| formula | space group | theory | linear thermal expansion coefficient α_c at 300 K calculated with a machine learning interatomic potential [ppm/K] |
|---|---|---|---|
| NiSi4P3 | #25 | a learned potential, quasi-harmonic to first order, on a structure that the potential relaxed and DFT didn't | 3.2 |
| Zr5NiBi3 | #193 | a learned potential, quasi-harmonic to first order, on a structure that the potential relaxed and DFT didn't | 14.5 |
| NdNi2As2 | #139 | a learned potential, quasi-harmonic to first order, on a structure that the potential relaxed and DFT didn't | 12.2 |
| Y2MgRh | #225 | a learned potential, quasi-harmonic to first order, on a structure that the potential relaxed and DFT didn't | 13.2 |
| NiAs-type vanadium monophosphide | - | a learned potential, quasi-harmonic to first order, on a structure that the potential relaxed and DFT didn't | 2.8 |
| NbV2P | #131 | a learned potential, quasi-harmonic to first order, on a structure that the potential relaxed and DFT didn't | 12.4 |
| anti-Th3P4-type La4Sb3 | - | a learned potential, quasi-harmonic to first order, on a structure that the potential relaxed and DFT didn't | 10.8 |
| V5B3C | #63 | a learned potential, quasi-harmonic to first order, on a structure that the potential relaxed and DFT didn't | 3.7 |
| NaCa3N | #194 | a learned potential, quasi-harmonic to first order, on a structure that the potential relaxed and DFT didn't | 16.3 |
| NiIn | #221 | a learned potential, quasi-harmonic to first order, on a structure that the potential relaxed and DFT didn't | 16.3 |
| La5Ru3Al2 | #199 | a learned potential, quasi-harmonic to first order, on a structure that the potential relaxed and DFT didn't | 9.2 |
| MgTcB4 | #55 | a learned potential, quasi-harmonic to first order, on a structure that the potential relaxed and DFT didn't | 5.8 |